DFT results

- Hf2CAs [P63/mmc]: SevenNet-l3i5 (machine-learned potential) lowest optical-branch frequency at the BZ center (negative for an imaginary mode) 61.14 1/cm
- ZnMoTiHf [P4mm]: PET-OMat-S (machine-learned potential) lowest optical-branch frequency at the BZ center (negative for an imaginary mode) 97.13 1/cm